r2SCAN+U predicts that orthorhombic KCuHfF7 (Cmcm, No. 63) has an EFG V_zz (K) of 2.08 ×10²¹ V/m², a potassium electric field gradient (EFG) asymmetry parameter of 0.51, a magnitude of the K quadrupole coupling constant of 3.04 MHz, a highest pure quadrupole resonance frequency of potassium of 1.58 MHz, an EFG V_zz (Cu) of -22.2 ×10²¹ V/m² and a copper electric field gradient (EFG) asymmetry parameter of 0.72.
r2SCAN predicts that orthorhombic Ca2Au3In (Imm2, No. 44) has a wavelength of the dip in R(λ) of 390 nm and a R_min at the reflectivity dip of 34 %.
r2SCAN predicts that a nitrogen-on-carbon substitution (N_C) in tetragonal aluminum monoxycarbide (P-4m2, No. 115) (1 out of 8) has an a-axis length of 3.238 Å, a lattice constant c of 4.210 Å, a ⟨d_NN⟩ (dopant site, 4-fold coordination) of 1.907 Å and a per-atom volume change ΔV/V_0 of -0.509 %.
PBEsol predicts that rhombohedral Ca2AgPt3 (R-3m, No. 166) has a B_0 of 128 GPa.
r2SCAN predicts that hexagonal Y6IrSn2 (P-62m, No. 189) has a spin contribution to the total magnetic moment with SOC of 1.83 μB per formula unit.
r2SCAN predicts that tetragonal Ba2WMoO8 (I-4, No. 82) (T/K = 600) has a lattice thermal conductivity of 1.3 W/(m K), a lattice thermal conductivity κ_pure of isotopically pure material of 1.3 W/(m K), a κ_L at 100 nm grain size of 1.1 W/(m K), a phonon thermal diffusivity of 0.57 mm²/s, a volumetric specific heat at constant volume of 2.26 MJ/(m³ K) and an anharmonic phonon linewidth as a percentage of phonon frequency (weighted by heat capacity) of 5.2.
r2SCAN predicts that tetragonal W2FePt (I4/mmm, No. 139) has a N(E_F) with SOC of 0.44 per eV per atom and an E_coh with spin-orbit coupling of 6.23 eV atom⁻¹.
HSE06 predicts that a magnesium–nitrogen defect pair (Mg_In–N_O) in c-indium oxide (remark: the host may rearrange around Mg_In–N_O(+4); shallow levels aren't counted) has a highest stable charge state of 4 e.
MACE-MPA-0 (machine-learned potential) gives trigonal Pt2Ni3Pb4 (P3m1, No. 156) an average volume per atom of 19.7 A^3/atom.
r2SCAN+rVV10 predicts that Cr(110) on HfSiO4(101) (zircon structure) has an interfacial separation of 2.00 Å.
r2SCAN+rVV10 gives trigonal Ba2CaTe3 (P-3m1, No. 164) a conduction-band density-of-states effective mass of 0.96 m0, an effective DOS N_c (T = 300 K) of 2.4e+19 cm^-3, a gap to the next-higher conduction band of 1.29 eV, an effective mass of a hole (m*_h) of 0.64 m0, a m_dh* of 0.64 m0 and a 300 K effective density of valence-band states N_V of 1.3e+19 cm^-3.
r2SCAN+U+rVV10 gives orthorhombic NiPNO5 (Pmn21, No. 31) a T_CW of -7.0 K.
r2SCAN+rVV10 predicts that monoclinic Ba2CaSn2Sb4 (C2/m, No. 12) has a B_0 of 29 GPa.
r2SCAN + spin-orbit coupling predicts that FeNi4Cu3 (I4/mmm) has an orbital moment μ_L of Ni for spins parallel to the c axis of 0.038 Bohr magnetons and an orbital contribution to the Ni magnetic moment with spins oriented along the a axis of 0.040 Bohr magnetons.
r2SCAN+U predicts that triclinic Ag2NiTeO6 (P-1, No. 2) has a hull distance of 105 meV/atom, a ρ of 6.92 g/cm³ and a ΔH_f (incl. SOC) of -0.713 eV atom⁻¹.
r2SCAN+rVV10 predicts that monoclinic MnTiS4 (P2/m, No. 10) has a modulus of elasticity in shear of 27.1 GPa, a Young's modulus of 66.0 GPa, a Poisson coefficient of 0.22, a ρ of 3.42 g/cm³, a K of 30.4 GPa and an A_U of 4.4.
r2SCAN gives triclinic Ga7AlO12 (P-1, No. 2) an optical permittivity ε_opt of 3.66, an ε_0 − ε_∞ of 6.96, a refractive index n of 1.91, a Δn of 0.028, an optical reflectivity at photon energies below E_g of 0.098 and an electronic polarizability of 23.2 Å³ per formula unit.
r2SCAN+rVV10 with HSE06 band edges predicts that Fd-3m Ge(110) on P-4m2 Si3Ge(112) [diamond structure (110)] (remark: not checked against measurements) has a VBM of Ge relative to Si3Ge of 0.65 eV and a CBM of Ge relative to Si3Ge of 0.50 eV.
PBEsol+DMFT predicts that trigonal InSnCrCl6 (P3, No. 143) (applied [1-100]–[11-20] shear of +4.5%) has a largest long-lived d-shell local moment in the paramagnetic state of 3.035 Bohr magnetons and an instantaneous d-shell moment (maximum over sites) of 3.194 Bohr magnetons.
r2SCAN predicts that monoclinic Pd5Ag2Bi2 (C2/m, No. 12) has a lightness in the CIE L*a*b* color space of 81, a CIE a* of 0.00, a yellowness (b*) of 3 and a C* value in CIELAB color space of 3.
r2SCAN gives LaCuIn (P-62m) an unscreened Drude plasma frequency ħω_p of 2.54 eV, a smallest principal value of unscreened ħω_p of 2.14 eV, a lowest bulk plasmon energy of 12.03 eV, a plasmonic quality factor −ε_1/ε_2 at 633 nm of 0.05, a total solar absorptance of an opaque surface of 41 % and a T_vis of a 10 nm film of 20 %.
r2SCAN predicts that cubic YMgCu4 (F-43m, No. 216) has an averaged Y self-IFC of 115 N/m, an averaged Mg self-IFC of 74 N/m and an averaged Cu self-IFC of 90 N/m.
r2SCAN+rVV10 with HSE06 band edges gives Fe on Zn's site in ZnIn2Te3Se (P1) (remark: further charges may be stable) a (0/1+) thermodynamic transition level above the valence band edge of 0.30 eV, a (0/1+) thermodynamic transition level below the conduction band edge of 1.34 eV, a (1−/0) thermodynamic transition level above the valence band edge of 1.38 eV and a (1−/0) thermodynamic transition level below the conduction band edge of 0.26 eV.
r2SCAN gives orthorhombic Rh4SnAs3 (Imm2, No. 44) a real part of the dielectric function at 633 nm of 4.9 and an absorptive part ε_2 of the complex permittivity for 633 nm light of 19.